Rh7IrPt4 [P-3m1]
functional: HSE06
theoretical band-gap energy: 0.00 eV

K2Ta4O11 [R-3c]
functional: r2SCAN
u_rms,∥c(K, 298 K): 0.109 angstrom
rms displacement of K perpendicular to c at 298 K: 0.091 angstrom
u_rms,∥c(Ta, 298 K): 0.054 angstrom
rms displacement of Ta perpendicular to c at 298 K: 0.072 angstrom
u_rms,∥c(O, 298 K): 0.076 angstrom
rms displacement of O perpendicular to c at 298 K: 0.085 angstrom

thallium copper oxide TlCu₂O₄ [C2/c]
functional: r2SCAN
energy separation to the next valence band of the same spin: 0.93 eV

NbAlB4 [P6/mmm]
functional: r2SCAN
mean atomic volume: 8.9 Å3/atom

As₃GeSi₂ [C2/m]
functional: r2SCAN
shear modulus G: 17 GPa
modulus of elasticity: 41 GPa

LiCd2IO6 [R-3]
functional: r2SCAN
principal component of the electric field gradient at the iodine site: -0.109 ×10²¹ V/m²
quadrupole asymmetry parameter for iodine: 0.00
abs(CQ) for I: 1.82 MHz
maximum iodine nuclear quadrupole resonance (NQR) frequency: 0.546 MHz
principal component of the electric field gradient at the oxygen site: 13.2 ×10²¹ V/m²
quadrupole asymmetry parameter for oxygen: 0.25

sodium silver sulfide NaAgS [Cmme]
functional: HSE06
remark: doubtful: it includes the strain energy of another functional's geometry
formation energy per atom: -0.70 eV/atom

Se₂Te [R3̄m]
functional: r2SCAN+rVV10
energy above the convex hull: 19 meV/atom
cohesive energy Ec: 2.63 eV/atom
mass per unit volume: 5.64 g cm⁻³
DFT+SOC formation energy: 0.016 eV/atom

lanthanum nickel gold silicide La₂Ni₄AuSi₃ [P4̄m2]
functional: r2SCAN
worst-axis resistivity scaling figure of merit ρ0 × λ: 27.0 ×10⁻¹⁶ Ω m²

strontium platinum titanium oxide Sr₂PtTiO₆ [I4/m]
functional: r2SCAN+SOC
remark: The undoped crystal's own electrons and holes change the coefficient by 10 μV/K or more up to 10¹⁸ per cm³ at 900 K, and the second set's often at heavier doping and lower temperature too. Those values hang on the gap, and on giving electrons and holes the same relaxation time. r2SCAN usually makes a gap too narrow. HSE06 gives these bands a gap of 2.48 eV
equilibrium electron-hole pair density of the undoped crystal at 600 K: 1.6e+15 per cm³
equilibrium electron-hole pair density of the undoped crystal at 900 K: 1.9e+17 per cm³

iron cobalt silicide FeCo₃Si₂ [Cm], Cm chemical order, 53% hetero-pairs
functional: r2SCAN
net magnetization: 0.92 μB/atom

calcium palladium boride CaPd₃B [P2₁/m]
functional: r2SCAN
unscreened Drude ħω_p: 3.85 eV
lowest unscreened intraband plasma energy over electric-field directions: 2.97 eV
solar absorptance αs (opaque): 45 %
visible light transmittance of a 10 nm film: 26 %
hyperbolic bandwidth: 0.00 eV
average interband contribution to Im(ε) in the 800–2500 nm range: 27

B₂O₅Th [C2/c]
functional: r2SCAN
energy separation between the two highest valence bands: 0.00 eV

Y4GeO8 [Pnma], Ce on Y's site, site 4c at 0.02 0.25 0.03
functional: r2SCAN with HSE06 band edges
no. of unpaired e⁻ (charge +1): 0.00
no. of unpaired e⁻ (charge 0): 1
no. of unpaired e⁻ (charge -1): 0.00
no. of unpaired e⁻ (charge -3): 0.00

francium gallium germanide FrGaGe [P6̄m2]
functional: r2SCAN
ratio of absorption cross-section to particle volume for a small sphere suspended in water at wavelengths of 400 to 700 nm: 10 μm²/μm³
ratio of absorption cross-section to particle volume for a small sphere suspended in water at wavelengths of 700 to 1350 nm: 6.6 μm²/μm³

intermetallic Y₂CuIn₃ [P3m1]
functional: r2SCAN
unscreened Drude ħω_p: 2.11 eV
lowest unscreened intraband plasma energy over electric-field directions: 1.39 eV
lowest-energy plasmon: 12.08 eV
solar absorptance αs (opaque): 46 %
visible light transmittance of a 10 nm film: 21 %
hyperbolic bandwidth: 0.02 eV

intermetallic ScMgZr₂ [P4mm]
functional: r2SCAN
ratio of absorption cross-section to particle volume for a small sphere suspended in water at wavelengths of 400 to 700 nm: 17 μm²/μm³
ratio of absorption cross-section to particle volume for a small sphere suspended in water at wavelengths of 700 to 1350 nm: 4.4 μm²/μm³

intermetallic TiV₅ [P1̄]
functional: r2SCAN
density of electronic states at εF: 1.01 per eV per atom

tantalum niobium carbide Ta₄NbC₄ [I4/m]
functional: r2SCAN
Ta–C nearest-neighbor distance: 2.13 angstrom
Nb–C nearest-neighbor distance: 2.22 angstrom

calcium carbide CaC₅ [Cmmm]
functional: r2SCAN
net magnetization: 0.00 μB/atom

amorphous 51HfO₂·49TiO₂
functional: r2SCAN+rVV10
remark: a learned potential made the glass
glass-limit thermal conductivity at 300 K from Cahill's formula: 0.98 W/(m·K)
Cahill-Pohl minimum thermal conductivity at high temperature: 1.1 W/(m·K)
compressional wave velocity: 5.02 km s⁻¹
shear-wave velocity VS: 2.60 km s⁻¹

Pt₇Cu/AlGaN₂(0001) interface
functional: r2SCAN
interfacial energy per unit area (γ_int): -0.12 J/m^2

iron platinum antimonide FePtSb₆ [C2/m]
functional: r2SCAN+rVV10
Fe–Sb nearest-neighbor distance: 2.51 angstrom
Pt–Sb nearest-neighbor distance: 2.64 angstrom

intermetallic RhPd [P3m1]
functional: r2SCAN
average volume of rhodium atoms by Bader partitioning: 14.0 Å³
average volume of palladium atoms by Bader partitioning: 14.6 Å³